r²SCAN+rVV10 gives cubic Mo$_{3}$Ge(110) on orthorhombic BeSiN$_{2}$(010) a shortest distance across the interface of 1.98 angstrom and an interface dipole potential of -0.616 eV.

HSE06 hybrid DFT predicts that Ni1 P1 Rh1 (No. 129) has a calculated bandgap of 0.00 eV.